First-principles data

Formula  Space group  Case  Method  Result
TaNb6Pd  I4/mmm  -  GGA-PBEsol  mean atomic volume 17 Å³ per atom
K2Be2F7  C2/m  -  r²SCAN  Fermi-level DOS projected onto F 2p orbitals (per eV per F atom) 0.20
La2Ir3AgSb4  P-4m2  -  r²SCAN  unscreened Drude ħω_p 3.74 eV; minimum principal-axis bare plasma energy ħω_p,min 2.46 eV; energy of the lowest-lying plasmon 15.24 eV; absorptance averaged over the solar spectrum in the opaque limit 50 %; visible light transmission (VLT) through a 10 nm film 35 %; spectral width of the hyperbolic regime 0.00 eV
Ga2I3  P21/c  -  r2SCAN and r2SCAN+rVV10  maximum polar LO phonon wavenumber 214 cm-1
tetragonal Ag2ZnGeSe4  I-4  substitutional F on the Se site (F_Se), under the most favorable growth conditions for the defect  r2SCAN with HSE06 band edges  defect formation energy E^f for a mid-gap Fermi level 1.06 eV
orthorhombic Pd2InGa5  Immm  -  r²SCAN  4s orbital population per Ga atom (occupied states) 1.1; EF-referenced center of mass of the occupied Ga 4s partial DOS -6.35 eV; 4p orbital population per Ga atom (occupied states) 2.0; EF-referenced center of mass of the occupied Ga 4p partial DOS -4.15 eV
BaSrCrSnO6  F-43m  -  r2SCAN+U  distance to the convex hull 86 meV atom⁻¹; mass density 6.45 g/cc; DFT+SOC formation energy -2.533 eV atom⁻¹
orthorhombic C8H4IMnO3  P212121  -  r2SCAN+rVV10  distance to the convex hull 371 meV atom⁻¹; E_coh per atom 5.24 eV atom⁻¹; mass density 2.44 g/cc; DFT+SOC formation energy -0.272 eV atom⁻¹